Calculated properties

zinc-blende ZnSe in F-43m | BEEF-vdW | conventional cell volume: 192.7 Å³ | number of formula units Z: 4
B2NAs in P-4m2 | GGA-PBE | cell volume V (4 atoms): 38.74 Å³